Simulation summary

Q: What does HSE06 give for a (010) film of HfAuN (about 10 Å thick (on the ordered crystal's own axes), with Ag for the outermost Au)?
A: The calculated band gap is 0.00 eV.

Experimentally, Gd2O3 (Ia-3) has a band gap of 5.3 eV (approximate).
Q: What does HSE06 give for the gadolinium oxide Gd2O3 (P-4m2)?
A: The calculated band gap is 2.71 eV.

Q: What does HSE06 give for LaMg2NbN4 (Pmn21)?
A: The calculated band gap is 3.50 eV.

When TaON (P21/c) is measured, the band gap is 2.5 eV.
Q: What does HSE06 give for beta-TaON (P21/c)?
A: The calculated band gap is 3.08 eV.

Task: estimate the AM05+SOC result for the manganese tungsten boride MnWB4 (Immm).
Answer: calculated band gap 0.00 eV

Q: What does TASK give for the lanthanum tungsten nitride La2WN4 (Fddd)?
A: The calculated band gap is 2.47 eV.

Q: What does HSE06 give for Mn3O5F (P2/m)?
A: The calculated band gap is 0.00 eV.

Task: estimate the HSE06 result for C17H11Cl2N3O (P-1).
Answer: calculated band gap 3.11 eV

Task: estimate the HSE06 result for MgV2O6 (C2/m) (+0.8% biaxial strain in the (001) plane) (remark: doubtful: this method may have relaxed the cell to another structure than the given one).
Answer: calculated band gap 4.16 eV

Task: estimate the GW (G0W0 from HSE06) result for the bismuth aluminum sulfide BiAlS3 (P21/m).
Answer: calculated band gap 2.27 eV

In experiments on Pt3In (Cu3Au type, Pm-3m), the band gap is 0 eV (a metal, no gap).
Task: estimate the HSE12s result for intermetallic Pt3In (I4/mmm).
Answer: calculated band gap 0.00 eV

Task: estimate the r2SCAN0 result for BaBe2(PO4)2 (P-3m1).
Answer: calculated band gap 7.86 eV